Calculated properties

## Na2CuF6 [P42/mnm, no. 136]
r2SCAN meta-GGA results
ρ_calc: 3.16 g/cm^3
energy above the lowest-energy combination of other phases: 26 meV per atom
E_coh per atom: 3.36 eV/atom

## CsK2Cu3P2 [R-3m]
HSE06 hybrid DFT results
computed minimum direct band gap: 1.99 eV